Computed values

rhombohedral Hf₃Al₄C₆ [#166] was studied in PBEsol, where its cell volume V (hexagonal axes) equals 459.2 Å³, its number of atoms in the cell equals 39 and its volume per atom equals 11.77 Å³. Within rigid-ion Morse (force field), tetragonal FeCuCa₂O₄ [#123] (remark: doubtful: it relaxed to a cell whose proportions differ from the given one's by over 8%) is found to have a cell volume (Z = 1) of 89.78 Å³. Within HISS, hexagonal Pd₆ScGe₂ [#189] is found to have a unit cell volume of 137.8 Å³ and a number of atoms in the cell of 9. Within PBEsol, monoclinic Pb₃S₂Cl₂ [#12] is found to have a unit cell volume of 433.4 Å³, a number of formula units Z of 2 and a volume per atom of 30.96 Å³.